Computed values

DFT-r2SCAN gives Hf2Si3C5 (P3m1) a cell volume V (10 atoms) of 125.2 Å³.

GAM predicts that Sr2CuO2ClBr (I4mm) has a volume of the unit cell of 286.0 Å³ and a number of atoms in the cell of 14.

rigid-ion Morse (force field) predicts that Ba2ZrTiO6 (P4mm, no. 99) (remark: doubtful) has a unit cell volume of 138.5 Å³ and a number of formula units Z of 1.

DFT-r2SCAN gives Pb3Hg2S4Te (Imm2, no. 44) a unit cell volume of 671.4 Å³ and a number of formula units Z of 2.

PET-OMat-S (machine-learned potential) gives MnPtTe2 (Pmma) a volume of the unit cell of 176.6 Å³, a number of atoms in the cell of 8 and a volume per atom of 22.07 Å³.

DFT-r2SCAN predicts that wurtzite CuH has a unit cell volume (4 atoms) of 31.86 Å³.

DFT (LDA) gives KCdCl2Br (P4/mmm, no. 123) a unit cell volume (Z = 1) of 140.7 Å³.

DFT-r2SCAN predicts that LaAg2PuO2Se2 (P4mm, no. 99) has a unit cell volume (Z = 1) of 156.5 Å³ and a volume per atom of 19.56 Å³.

HSE06+D3(BJ) gives GeBiTe3 (R-3, no. 148) a cell volume (hexagonal axes, 30 atoms) of 937.3 Å³.

DFT-r2SCAN gives TlHo5Te4 (I4/m, no. 87) a cell volume of 577.6 Å³ and a number of formula units Z of 2.

r2SCAN+rVV10 predicts that TlGa5I6 (C2/m, no. 12) has a volume of the conventional unit cell of 854.2 Å³, a number of formula units Z of 2 and a volume per atom of 35.59 Å³.

DFT-r2SCAN predicts that BaSr5S2Se4 (Cm, no. 8) has a unit cell volume (24 atoms) of 736.6 Å³.

DFT-r2SCAN predicts that RbSc3Ti2N6 (P-3m1, no. 164) has a unit cell volume (12 atoms) of 142.4 Å³.

DFT-r2SCAN gives La12Ni6Ge (Im-3, no. 204) a unit-cell volume (38 atoms) of 1045 Å³ and a volume per atom of 27.51 Å³.

MACE-MPA-0 (machine-learned potential) gives TaSiC2 (P63mc, no. 186) a unit cell volume of 99.74 Å³ and a number of formula units Z of 2.

vdW-DF2 predicts that AlI3 (P21/c) has a unit cell volume of 728.3 Å³ and a number of atoms in the cell of 16.

DFT-r2SCAN gives In2S2Te (I41md) a unit cell volume (20 atoms) of 643.8 Å³ and a volume per atom of 32.19 Å³.

DFT-r2SCAN predicts that Y2CoVN4 (P-1, no. 2) has a volume of the unit cell of 394.6 Å³ and a number of formula units Z of 4.

vdW-DF-cx gives Rh2Si (Pnma, no. 62) a cell volume of 156.7 Å³ and a number of formula units Z of 4.

PBE0 predicts that CdTe (P6422, no. 181) has a cell volume V (Z = 3) of 187.3 Å³.

DFT-r2SCAN gives Mn2Pd4InSn (R-3m, no. 166) a volume of the unit cell (hexagonal axes, 24 atoms) of 390.2 Å³.

DFT-PBEsol gives SrMgF4 (R-3m) a volume of the unit cell (hexagonal axes, 18 atoms) of 233.0 Å³.

rev-vdW-DF2 predicts that Nb2S (P4/nmm, no. 129) has a volume of the unit cell of 102.1 Å³ and a number of atoms in the cell of 6.

SevenNet-0 (machine-learned potential) predicts that beta-NaS has a volume of the conventional unit cell of 181.9 Å³, a number of atoms in the cell of 8 and a volume per atom of 22.73 Å³.

DFT-r2SCAN predicts that Ba2GaAlH9F (R3, no. 146) has a cell volume (hexagonal axes) of 538.0 Å³ and a number of atoms in the cell of 42.

r2SCAN+rVV10 gives Hg3ZnS4 (P-43m, no. 215) a unit cell volume of 190.9 Å³, a number of atoms in the cell of 8 and a volume per atom of 23.86 Å³.

DFT (LDA) predicts that In3Al2P2As3 (R3m, no. 160) has a conventional cell volume (hexagonal axes) of 738.3 Å³, a number of formula units Z of 3 and a volume per atom of 24.61 Å³.

DFT-r2SCAN gives Sc2CuAuSn2 (Pm, no. 6) a unit cell volume (Z = 4) of 509.5 Å³.

DFT-r2SCAN predicts that AlGa3S2Se4 (P1, no. 1) has a unit cell volume of 242.8 Å³, a number of formula units Z of 1 and a volume per atom of 24.28 Å³.

DFT-PBEsol gives Sc2Sn5Ge (Amm2) a cell volume of 371.8 Å³ and a number of atoms in the cell of 16.

GFN1-xTB (tight binding) gives Sn4Ge3C (P-43m, no. 215) a unit-cell volume (Z = 1) of 192.4 Å³ and a volume per atom of 24.05 Å³.

SevenNet-l3i5 (machine-learned potential) predicts that orthorhombic MgGeN2 (Pna21, no. 33) has a volume of the unit cell of 193.5 Å³ and a number of atoms in the cell of 16.